Cs2NaYSb2 (space group Ibam) was studied in r2SCAN+rVV10, where its vibrational entropy S_vib at T = 50 K equals 68.4 J/(mol K), its vibrational entropy S_vib at T = 100 K equals 144.0 J/(mol K), its vibrational entropy S_vib at T = 200 K equals 238.2 J/(mol K), its vibrational entropy S_vib at T = 298 K equals 295.8 J/(mol K), its vibrational entropy S_vib at T = 600 K equals 399.0 J/(mol K) and its vibrational entropy S_vib at T = 1000 K equals 475.2 J/(mol K).